cubic copper gold antimonide Cu4AuSb (#216) by DFT-r2SCAN => formation energy relative to the convex hull 108 meV per atom, atomization energy per atom 3.51 eV atom⁻¹, density of states at the Fermi energy 0.19 per eV per atom, bare electronic specific heat coefficient γ 2.70 mJ/(mol K²), ρ_calc 11.05 g/cm^3, E_form (SOC) 0.082 eV atom⁻¹
tetragonal ZrNi15Zn4 intermetallic (#123) by DFT-r2SCAN => formation energy relative to the convex hull 32 meV per atom, atomization energy per atom 4.23 eV atom⁻¹, density of states at the Fermi energy 0.61 per eV per atom, bare electronic specific heat coefficient γ 28.8 mJ/(mol K²), ρ_calc 8.99 g/cm^3